Calculated properties

DFT (r2SCAN) run on FrCaBO₃ (space group P2₁3, cubic), at 300 K finished: cubic forces at classical thermal displacements percent of harmonic = 15
DFT (r2SCAN) run on SrAu2P4 (space group Fddd), (013) surface finished: surface energy = 0.6 J/m2
hybrid DFT (HSE06) run on Ag₂AtF·H₂O (space group P2₁, monoclinic) finished: calculated band gap = 1.5 eV
DFT (r2SCAN) run on AgHf₂TeO₈ (space group Cmmm, orthorhombic) finished: calculated least direct gap = 0.74 eV, calculated band gap with spin-orbit coupling = 0.67 eV
r²SCAN+U, by a search for non-collinear orders run on Mg2TiO3 (space group P-3m1) finished: net moment with spins free to turn = 0.00 μB per formula unit
DFT (r2SCAN) run on V₂NiRh (space group P4/mmm, tetragonal) finished: elastic constant (C11) = 297 GPa, elastic constant (C12) = 238 GPa, elastic constant (C13) = 175 GPa, elastic constant (C33) = 386 GPa, elastic constant (C44) = 130 GPa, elastic constant (C66) = 155 GPa
DFT (r2SCAN) run on Y₈Rh₇ (space group Pm-3m, cubic) finished: energy of formation = -0.8 eV/atom
DFT-PBEsol run on CsCl-type TiCo finished: density of states within about 0.4 eV of the Fermi level = 1.170 states/eV per atom, spin polarisation near the Fermi level = 9.00 %, largest spin moment on one atom = 0.688 μB
r²SCAN+rVV10 run on ZnFeAl2Te6 (space group P1), no spin finished: energy of formation = -0.2 eV/atom
hybrid DFT (HSE06) run on α-Ga4GeO8 (space group C2/m), N on O's site, site 4i at 0.11 0 0.7 finished: zero phonon line (hole capture at charge -1) = 2.65 eV, relaxation energy (hole capture at charge -1) = 1.07 eV, mean phonon energy (hole capture at charge -1) = 60 meV, lower bound on the Huang Rhys factor (hole capture at charge -1) = 17.8, classical barrier to nonradiative capture (hole capture at charge -1) = 0.58 eV, emission peak if radiative (hole capture at charge -1) = 1.58 eV
DFT (LDA) run on HPN₂ (space group P2₁2₁2₁, orthorhombic), Va_N⁰ (3-fold site), 32-atom cell, from the pure elements (remark: doubtful: it includes the strain energy of another functional's geometry) finished: defect formation energy = 3.7 eV
DFT (r2SCAN) run on Ti₅Fe₃ (space group P4/mmm, tetragonal) finished: mean interband ε2 from 800 to 2500 nm = 31